First-principles data

| compound | symmetry | theory | result |
|---|---|---|---|
| orthorhombic EuPdIn<sub>2</sub> | No. 63 | r²SCAN | stiffness coefficient c<sub>44</sub> 28.6 GPa; stiffness coefficient c<sub>55</sub> 53.0 GPa; stiffness coefficient c<sub>66</sub> 21.5 GPa |
| tetragonal ScZrSb | No. 139 | r²SCAN | stiffness coefficient c<sub>11</sub> 115 GPa; stiffness coefficient c<sub>12</sub> 71.3 GPa; stiffness coefficient c<sub>13</sub> 56.3 GPa; stiffness coefficient c<sub>33</sub> 181 GPa; stiffness coefficient c<sub>44</sub> 43.5 GPa; stiffness coefficient c<sub>66</sub> 54.7 GPa |
| orthorhombic InSn<sub>4</sub>Te<sub>5</sub> | No. 71 | r2SCAN+rVV10 | stiffness coefficient c<sub>44</sub> 11.8 GPa; stiffness coefficient c<sub>55</sub> 52.4 GPa; stiffness coefficient c<sub>66</sub> 13.9 GPa |
| hexagonal Hf<sub>3</sub>Ni<sub>2</sub>AuZn<sub>3</sub> | No. 189 | r²SCAN | stiffness coefficient c<sub>11</sub> 241 GPa; stiffness coefficient c<sub>12</sub> 102 GPa; stiffness coefficient c<sub>13</sub> 124 GPa; stiffness coefficient c<sub>33</sub> 186 GPa; stiffness coefficient c<sub>44</sub> 83.2 GPa |
| orthorhombic DyFeB<sub>4</sub> | No. 55 | r²SCAN | stiffness coefficient c<sub>44</sub> 173 GPa; stiffness coefficient c<sub>55</sub> 178 GPa; stiffness coefficient c<sub>66</sub> 229 GPa |
| AuPSe4 | P-1 | r2SCAN+rVV10 | stiffness coefficient c<sub>45</sub> -12.1 GPa; stiffness coefficient c<sub>46</sub> -9.1 GPa; stiffness coefficient c<sub>56</sub> 10.6 GPa |
| tetragonal ZrTiSi<sub>2</sub>Se<sub>2</sub> | No. 99 | r²SCAN | stiffness coefficient c<sub>11</sub> 242 GPa; stiffness coefficient c<sub>12</sub> 58.8 GPa; stiffness coefficient c<sub>13</sub> 48.2 GPa; stiffness coefficient c<sub>33</sub> 24.8 GPa; stiffness coefficient c<sub>44</sub> 58.7 GPa; stiffness coefficient c<sub>66</sub> 112 GPa |
| monoclinic HfTi<sub>2</sub>Ni<sub>3</sub>PdAs<sub>4</sub> | No. 6 | r²SCAN | stiffness coefficient c<sub>46</sub> 1.5 GPa |